MgCaO4 (P2_1/c, No. 14) by HSE => conventional cell volume 133.7 Å³, number of atoms in the cell 12
Cu3BaSi4O12 (C2/m, No. 12) by r2SCAN+U => unit cell volume (40 atoms) 470.4 Å³, volume per atom 11.76 Å³
Zn2STe (P-4m2, No. 115) by Stillinger-Weber (force field) => cell volume 96.91 Å³, number of formula units Z 1, volume per atom 24.23 Å³
HgRh4La (F-43m, No. 216) by r²SCAN => unit cell volume (Z = 4) 429.4 Å³, volume per atom 17.89 Å³
Th4N2As2SO (C222, No. 21) by MACE-MPA-0 (machine-learned potential) => unit-cell volume (20 atoms) 424.9 Å³
Pd3I2O12 (C2, No. 5) by r2SCAN+rVV10 => cell volume (34 atoms) 417.5 Å³
TaAg2LiSe4 (P222, No. 16) by r²SCAN => volume of the unit cell 210.0 Å³, number of formula units Z 1, volume per atom 26.25 Å³
Ti2Pt2SiGe (P-4m2) by r²SCAN => volume of the conventional unit cell 103.1 Å³, number of formula units Z 1
Hg2MgSSe2 (Cm, No. 8) by r²SCAN => unit-cell volume (12 atoms) 326.7 Å³
W4Te3S5 (Pm, No. 6) by r2SCAN+D3(BJ) => unit cell volume (12 atoms) 256.6 Å³
TiZrPb2O6 (I4mm, No. 107) by PET-OMAD-S (machine-learned potential) => cell volume V (20 atoms) 266.4 Å³, volume per atom 13.32 Å³
AlBPSb (P3m1, No. 156) by BEEF-vdW => cell volume 79.60 Å³, number of formula units Z 1
Ac2CeO5 (R-3m, No. 166) by r²SCAN => conventional cell volume (hexagonal axes, Z = 3) 395.3 Å³
In3CuAgLa (P-6m2, No. 187) by PET-MAD-S 1.6 (machine-learned potential) => volume of the conventional unit cell (Z = 1) 133.8 Å³
rock salt SnTe by GGA-PBE => volume of the unit cell (8 atoms) 262.2 Å³, volume per atom 32.78 Å³
SrMg3O4 (Pm-3m) by r²SCAN => volume of the unit cell (8 atoms) 95.28 Å³, volume per atom 11.91 Å³